Simulation summary

## Cu3Sn4O12 (Im-3)
r2SCAN results
energy above hull: 69 meV/atom
cohesive energy: 4.45 eV/atom
states at Fermi level: 0.60 per eV per atom
unenhanced Sommerfeld coefficient: 27.0 mJ/(mol K²)
density: 6.52 g/cm³
formation energy with spin-orbit coupling: -1.353 eV/atom

## CaIr2 (P6_3/mmc)
r2SCAN results
energy above hull: 0.0 meV/atom
cohesive energy: 5.99 eV/atom
states at Fermi level: 0.70 per eV per atom
unenhanced Sommerfeld coefficient: 4.92 mJ/(mol K²)
density: 13.28 g/cm³
formation energy with spin-orbit coupling: -0.550 eV/atom

## Pt8Ga2Si (C2/m)
r2SCAN results
energy above hull: 62 meV/atom
cohesive energy: 5.57 eV/atom
states at Fermi level: 0.40 per eV per atom
unenhanced Sommerfeld coefficient: 10.2 mJ/(mol K²)
density: 17.01 g/cm³
formation energy with spin-orbit coupling: -0.461 eV/atom

## Ti5Nb2Mo4 (P-1)
r2SCAN results
energy above hull: 78 meV/atom
cohesive energy: 5.37 eV/atom
states at Fermi level: 1.20 per eV per atom
unenhanced Sommerfeld coefficient: 31.2 mJ/(mol K²)
density: 7.38 g/cm³

## Mg3InGa (P2_1/m)
r2SCAN results
energy above hull: 65 meV/atom
cohesive energy: 2.16 eV/atom
states at Fermi level: 0.32 per eV per atom
unenhanced Sommerfeld coefficient: 3.75 mJ/(mol K²)
density: 4.05 g/cm³

## Ca2Pt3Ga4Sn (P-4m2)
r2SCAN results
energy above hull: 56 meV/atom
cohesive energy: 4.38 eV/atom
states at Fermi level: 0.42 per eV per atom
unenhanced Sommerfeld coefficient: 9.9 mJ/(mol K²)
density: 9.00 g/cm³
formation energy with spin-orbit coupling: -0.779 eV/atom

## Sc2PtAu (Pmc2_1)
r2SCAN results
energy above hull: 8 meV/atom
cohesive energy: 5.37 eV/atom
states at Fermi level: 0.64 per eV per atom
unenhanced Sommerfeld coefficient: 6.04 mJ/(mol K²)
density: 10.37 g/cm³
formation energy with spin-orbit coupling: -1.095 eV/atom

## ScNiB4 (Pbam)
r2SCAN results
energy above hull: 0.0 meV/atom
cohesive energy: 6.18 eV/atom
states at Fermi level: 0.30 per eV per atom
unenhanced Sommerfeld coefficient: 4.20 mJ/(mol K²)
density: 4.66 g/cm³

## Sc3Rh4Sb (R-3m)
r2SCAN results
energy above hull: 43 meV/atom
cohesive energy: 5.50 eV/atom
states at Fermi level: 0.67 per eV per atom
unenhanced Sommerfeld coefficient: 12.64 mJ/(mol K²)
density: 8.38 g/cm³
formation energy with spin-orbit coupling: -0.950 eV/atom

## cobalt(II) sulfide (CoS) (P4/nmm)
r2SCAN+rVV10 results
energy above hull: 134 meV/atom
cohesive energy: 4.39 eV/atom
states at Fermi level: 0.53 per eV per atom
unenhanced Sommerfeld coefficient: 2.50 mJ/(mol K²)
density: 4.82 g/cm³
expt.: CoS (P63/mmc): cohesive energy 4.1 eV per atom, density 5.95 g/cm³

## Sr2Pd3AgZn4 (P-4m2)
r2SCAN results
energy above hull: 36 meV/atom
cohesive energy: 2.96 eV/atom
states at Fermi level: 0.38 per eV per atom
unenhanced Sommerfeld coefficient: 8.9 mJ/(mol K²)
density: 7.13 g/cm³

## GdNi4Au (F-43m)
r2SCAN results
energy above hull: 35 meV/atom
cohesive energy: 4.66 eV/atom
states at Fermi level: 0.79 per eV per atom
unenhanced Sommerfeld coefficient: 11.22 mJ/(mol K²)
density: 11.64 g/cm³
formation energy with spin-orbit coupling: -0.322 eV/atom

## YTiFe4 (F-43m)
r2SCAN results
energy above hull: 37 meV/atom
cohesive energy: 4.66 eV/atom
states at Fermi level: 0.36 per eV per atom
unenhanced Sommerfeld coefficient: 5.16 mJ/(mol K²)
density: 6.61 g/cm³

## Y8Se3S4 (C2/m)
r2SCAN results
energy above hull: 27 meV/atom
cohesive energy: 5.49 eV/atom
states at Fermi level: 0.41 per eV per atom
unenhanced Sommerfeld coefficient: 14.7 mJ/(mol K²)
density: 5.07 g/cm³

## Ag2Sn3Se6 (C2/m)
r2SCAN results
energy above hull: 6 meV/atom
cohesive energy: 3.15 eV/atom
states at Fermi level: 0.26 per eV per atom
unenhanced Sommerfeld coefficient: 6.7 mJ/(mol K²)
density: 6.47 g/cm³
formation energy with spin-orbit coupling: -0.350 eV/atom

## Cu7Ag (C2/m)
r2SCAN results
energy above hull: 63 meV/atom
cohesive energy: 3.70 eV/atom
states at Fermi level: 0.27 per eV per atom
unenhanced Sommerfeld coefficient: 5.12 mJ/(mol K²)
density: 9.39 g/cm³

## Ti3Nb3GeSi2 (P-62m)
r2SCAN results
energy above hull: 19 meV/atom
cohesive energy: 5.86 eV/atom
states at Fermi level: 0.61 per eV per atom
unenhanced Sommerfeld coefficient: 12.96 mJ/(mol K²)
density: 6.33 g/cm³

## CrPd2 (Immm)
r2SCAN results
energy above hull: 0.0 meV/atom
cohesive energy: 4.06 eV/atom
states at Fermi level: 0.80 per eV per atom
unenhanced Sommerfeld coefficient: 5.70 mJ/(mol K²)
density: 9.98 g/cm³

## HfZnGe2 (P4/nmm)
r2SCAN results
energy above hull: 6 meV/atom
cohesive energy: 4.25 eV/atom
states at Fermi level: 0.15 per eV per atom
unenhanced Sommerfeld coefficient: 1.44 mJ/(mol K²)
density: 9.56 g/cm³
formation energy with spin-orbit coupling: -0.352 eV/atom

## Sr2Ga3Al4Sn (P-4m2)
r2SCAN results
energy above hull: 63 meV/atom
cohesive energy: 3.33 eV/atom
states at Fermi level: 0.22 per eV per atom
unenhanced Sommerfeld coefficient: 5.1 mJ/(mol K²)
density: 4.51 g/cm³
formation energy with spin-orbit coupling: -0.353 eV/atom

## WCo (P6_3/mmc)
r2SCAN results
energy above hull: 137 meV/atom
cohesive energy: 6.21 eV/atom
states at Fermi level: 0.53 per eV per atom
unenhanced Sommerfeld coefficient: 2.52 mJ/(mol K²)
density: 15.59 g/cm³
formation energy with spin-orbit coupling: 0.147 eV/atom

## Ti5Zn2Al (I4/mmm)
r2SCAN results
energy above hull: 13 meV/atom
cohesive energy: 4.01 eV/atom
states at Fermi level: 0.63 per eV per atom
unenhanced Sommerfeld coefficient: 11.92 mJ/(mol K²)
density: 5.13 g/cm³

## MnAlP (Pnma)
r2SCAN results
energy above hull: 217 meV/atom
cohesive energy: 3.77 eV/atom
states at Fermi level: 0.23 per eV per atom
unenhanced Sommerfeld coefficient: 1.59 mJ/(mol K²)
density: 4.76 g/cm³

## Sc3WRu4 (R-3m)
r2SCAN results
energy above hull: 0.0 meV/atom
cohesive energy: 6.20 eV/atom
states at Fermi level: 0.28 per eV per atom
unenhanced Sommerfeld coefficient: 5.20 mJ/(mol K²)
density: 9.47 g/cm³
formation energy with spin-orbit coupling: -0.540 eV/atom

## Ca3Cu2Ge2P4 (P-3m1)
r2SCAN+rVV10 results
energy above hull: 90 meV/atom
cohesive energy: 4.11 eV/atom
states at Fermi level: 0.09 per eV per atom
unenhanced Sommerfeld coefficient: 2.2 mJ/(mol K²)
density: 3.84 g/cm³

## V3Mn4Fe (P4/mmm)
r2SCAN results
energy above hull: 60 meV/atom
cohesive energy: 4.07 eV/atom
states at Fermi level: 0.67 per eV per atom
unenhanced Sommerfeld coefficient: 12.64 mJ/(mol K²)
density: 6.81 g/cm³

## Sc2Ni5As3 (Cmc21)
r2SCAN results
energy above hull: 79 meV/atom
cohesive energy: 4.67 eV/atom
states at Fermi level: 0.57 per eV per atom
unenhanced Sommerfeld coefficient: 13.5 mJ/(mol K²)
density: 7.30 g/cm³

## Pd4In3Ga4 (Immm)
r2SCAN results
energy above hull: 111 meV/atom
cohesive energy: 3.58 eV/atom
states at Fermi level: 0.35 per eV per atom
unenhanced Sommerfeld coefficient: 9.0 mJ/(mol K²)
density: 8.92 g/cm³

## Y2ScAl6 (P6/mmm)
r2SCAN results
energy above hull: 58 meV/atom
cohesive energy: 4.26 eV/atom
states at Fermi level: 0.38 per eV per atom
unenhanced Sommerfeld coefficient: 8.01 mJ/(mol K²)
density: 3.53 g/cm³

## Sc3Rh2PdSn3 (P-62m)
r2SCAN results
energy above hull: 17 meV/atom
cohesive energy: 4.99 eV/atom
states at Fermi level: 0.25 per eV per atom
unenhanced Sommerfeld coefficient: 5.31 mJ/(mol K²)
density: 7.87 g/cm³
formation energy with spin-orbit coupling: -0.890 eV/atom

## BaCaLa2Ir (P4/mmm)
r2SCAN results
energy above hull: 51 meV/atom
cohesive energy: 4.18 eV/atom
states at Fermi level: 0.73 per eV per atom
unenhanced Sommerfeld coefficient: 8.65 mJ/(mol K²)
density: 5.57 g/cm³
formation energy with spin-orbit coupling: -0.343 eV/atom

## Heusler Ni2MnGe
r2SCAN results
energy above hull: 20 meV/atom
cohesive energy: 4.39 eV/atom
states at Fermi level: 0.52 per eV per atom
unenhanced Sommerfeld coefficient: 4.92 mJ/(mol K²)
density: 8.48 g/cm³